Calculated properties

Zn₂InGaO₅ (P6₃/mmc)
functional: r2SCAN
electron DOS mass mde: 0.23 m_e
300 K effective density of conduction-band states NC: 2.8e+18 cm⁻³
energy separation between the two lowest conduction bands: 0.53 eV
mh*: 3.0 m_e
hole density-of-states effective mass: 6.2 m_e
valence band effective density of states Nv at 300 K: 3.8e+20 cm⁻³